DFT results

With r2SCAN, we obtain for trigonal SrNb2O6 (space group P-3c1, No. 165) a unit cell volume (18 atoms) of 261.5 Å³.
Calculations on MgY2Al (space group Fm-3m) with PBEsol yield a unit cell volume of 386.5 Å³ and a number of formula units Z of 4.
With r2SCAN, we obtain for La3YIn12 (space group P4/mmm) a unit cell volume of 424.0 Å³ and a number of atoms in the cell of 16.
Calculations on tetragonal Cs4NaLiSb2Cl12 (space group I4/mmm, No. 139) with PET-OMat-S+D3(BJ) (machine-learned potential) yield a unit cell volume of 1218 Å³ and a number of atoms in the cell of 40.
Calculations on CTe2 (space group P42/mnm) with r2SCAN+D3(BJ) yield a unit cell volume of 218.7 Å³ and a number of formula units Z of 2.
With SCAN, we obtain for NaBeAs (space group P63/mmc) a unit cell volume of 111.9 Å³ and a number of atoms in the cell of 6.
With PBEsol, we obtain for hexagonal Sr3RhN3 (space group P63/m, No. 176) a unit cell volume of 262.3 Å³ and a number of atoms in the cell of 14.
With PBEsol, we obtain for hexagonal Cu6InSb (space group P-6m2, No. 187) a unit cell volume (Z = 1) of 111.2 Å³ and a volume per atom of 13.90 Å³.
With PET-MAD-S 1.6 (machine-learned potential), we obtain for SrSnN2 (space group P4/nmm) a unit cell volume (Z = 2) of 132.9 Å³.
Calculations on In7AlP8 (space group F-43m) with r2SCAN+rVV10 yield a unit cell volume (64 atoms) of 1587 Å³.
With revTPSS, we obtain for orthorhombic Sn3GeO8 (space group C222, No. 21) a unit cell volume of 314.6 Å³, a number of formula units Z of 2 and a volume per atom of 13.11 Å³.
Calculations on orthorhombic ScGaTe2H2 (space group Pmm2, No. 25) with SevenNet-l3i5 (machine-learned potential) (remark: doubtful: it relaxed to a cell whose proportions differ from the given one's by over 8%) yield a unit cell volume (Z = 1) of 114.5 Å³.
With PBEsol, we obtain for tetragonal Hf2ZrRh (space group P4/mmm, No. 123) a unit cell volume of 76.63 Å³ and a number of formula units Z of 1.
With PBEsol, we obtain for trigonal InSn2Te3 (space group P-3m1, No. 164) a unit cell volume (Z = 1) of 182.5 Å³.
Calculations on cubic Ge2ZrTiO6 (space group Fm-3m, No. 225) with r2SCAN yield a unit cell volume (40 atoms) of 504.6 Å³.
With PBE+D3(BJ), we obtain for 1T'-TaTe2 a unit cell volume (18 atoms) of 453.8 Å³.